Computed values

When NbNi12Al3 [P4/mmm] is calculated with DFT-r2SCAN, the volume of the conventional unit cell is 179.5 Å³ and the number of formula units Z is 1. We ran PET-OMat (a learned potential that was trained on PBE), at its own relaxed structure and not DFT's on calcite-type magnesium carbonate and found that its volume of the conventional unit cell (hexagonal axes) is 289.5 Å³, its number of formula units Z is 6 and its volume per atom is 9.650 Å³. When MoCu2Ru2Ni3 [Pmm2] is calculated with DFT-PBEsol, the volume of the conventional unit cell is 96.99 Å³ and the number of atoms in the cell is 8. When La2Au6Zn [P-3m1] is calculated with optB88-vdW, the volume of the conventional unit cell is 194.4 Å³, the number of formula units Z is 1 and the volume per atom is 21.60 Å³. We ran MACE-MPA-0 (machine-learned potential) on CoPtGeSi [Pmn21] and found that its volume of the conventional unit cell is 114.3 Å³, its number of formula units Z is 2 and its volume per atom is 14.29 Å³. When In2Ga2PAs3 [R3m] is calculated with PET-OMAD-S (machine-learned potential), the volume of the conventional unit cell (hexagonal axes) is 594.9 Å³, the number of formula units Z is 3 and the volume per atom is 24.79 Å³. We ran DFT-r2SCAN on Sc6As2PS3 [C2/m] and found that its volume of the conventional unit cell (24 atoms) is 452.6 Å³. When Fe3CoRh4As8 [Cm] is calculated with DFT-r2SCAN, the volume of the conventional unit cell is 460.6 Å³ and the number of formula units Z is 2. When Rb2ScInBr6 [Fm-3m] is calculated with r2SCAN+rVV10, the volume of the conventional unit cell (40 atoms) is 1468 Å³. When Sc4P3N [Pm-3m] is calculated with DFT-r2SCAN, the volume of the conventional unit cell is 136.7 Å³, the number of atoms in the cell is 8 and the volume per atom is 17.08 Å³. We ran r2SCAN+U on Mo31SiO47N [P1] and found that its volume of the conventional unit cell (80 atoms) is 950.4 Å³. When Cd2Sn2As2BiSb [C2] is calculated with DFT-r2SCAN, the volume of the conventional unit cell is 515.1 Å³, the number of atoms in the cell is 16 and the volume per atom is 32.19 Å³. We ran MACE-MPA-0 (machine-learned potential) on InSbSe2 [P4/mmm] and found that its volume of the conventional unit cell (4 atoms) is 105.5 Å³ and its volume per atom is 26.37 Å³. When Hf4Ta4Se3S [I4mm] is calculated with vdW-DF3-opt2, the volume of the conventional unit cell (24 atoms) is 459.2 Å³. We ran mBEEF on Co2Pd2Fe [I4mm] (remark: doubtful: it relaxed to a cell whose proportions differ from the given one's by over 8%) and found that its volume of the conventional unit cell is 128.3 Å³ and its number of atoms in the cell is 10. We ran DFT-r2SCAN on NaYO2 [R-3m] and found that its volume of the conventional unit cell (hexagonal axes) is 165.4 Å³ and its number of atoms in the cell is 12. When SrHfSi3O9 [P-6c2] is calculated with SevenNet-0 (machine-learned potential), the volume of the conventional unit cell (28 atoms) is 390.8 Å³. We ran PET-OMat-S (machine-learned potential) on Zn4CdS3Se2 [Cm] and found that its volume of the conventional unit cell is 452.4 Å³ and its number of formula units Z is 2. When NbNS [P21/c] is calculated with r2SCAN+D3(BJ)-ATM, the volume of the conventional unit cell (12 atoms) is 166.3 Å³. When Tb2ErTm3 [C2/c] is calculated with DFT-r2SCAN, the volume of the conventional unit cell is 745.7 Å³ and the number of formula units Z is 4. We ran r2SCAN+SOC on CsLaCdTe3 [Cmcm] and found that its volume of the conventional unit cell (24 atoms) is 984.0 Å³. When GeHf2O6 [C222] is calculated with DFT-PBEsol, the volume of the conventional unit cell is 390.3 Å³ and the number of formula units Z is 2. When KIrAsO6 [P312] is calculated with DFT-r2SCAN, the volume of the conventional unit cell is 131.2 Å³ and the number of formula units Z is 1. We ran DFT-r2SCAN on germanium diselenide [P41212] and found that its volume of the conventional unit cell is 334.8 Å³ and its number of formula units Z is 4.